First-principles data

At the HSE06+D3(BJ) level, C$_{6}$H$_{5}$N$_{3}$OSe (No. 4) (at 6 GPa) shows a calculated minimum direct band gap of 2.879 eV.